Computed values

Q: What does r2SCAN+D3(BJ) give for a 2D slab of PdSSe [P3m1] (3 ML)?
A: The energy of cleavage is 0.7 J/m^2.

Q: What does rVV10 give for a 2D slab of GeI4Pb [C2/m] (4 ML)?
A: The energy of cleavage is 0.3 J/m^2.